crystal & symmetry & functional & remark & total magnetic moment [μB per formula unit] \\
\hline
chalcopyrite lithium gallium telluride & I-42d & r2SCAN+rVV10 & - & 0.00 \\
Ba$_3$Sc$_2$UO$_9$ (barium scandium uranium oxide) & P-3m1 & r2SCAN meta-GGA & - & 0.00 \\
Sr$_6$Cr$_2$Ge$_3$WO$_{18}$ & P-3m1 & r2SCAN meta-GGA & - & 0.00 \\
AgSnZnMnSe$_4$ & C2 & r2SCAN meta-GGA & another spin order may be lower & 4.04 \\
SrCaAu$_2$As$_2$ (strontium calcium gold arsenide) & P6$_3$/mmc & r2SCAN meta-GGA & - & 0.00 \\
Tl3ErV2O8 & P-3m1 & PBEsol0 & another spin order may be lower & 3.00 \\
Tl$_2$Se$_2$S & P2$_1$/c & r2SCAN+rVV10 & - & 0.00 \\
Co-Pt-Ni compound CoPtNi$_2$ & F222 & r2SCAN meta-GGA & another spin order may be lower & 3.90 \\
Mn-Pt-Pd-Ni compound Mn$_2$PtPdNi$_2$ & P4/mmm & r2SCAN meta-GGA & another spin order may be lower & 10.08 \\
Pb$_2$HfO$_6$ (lead hafnium oxide) & P2$_1$/c & r2SCAN+rVV10 & - & 0.00 \\
Ca2SeS & P3m1 & r2SCAN+rVV10 & - & 0.00 \\
MnP$_2$Se$_2$ & P-3m1 & r2SCAN+rVV10 & doubtful: it relaxed to a cell whose proportions differ from the given one's by over 8%; another spin order may be lower & 2.79 \\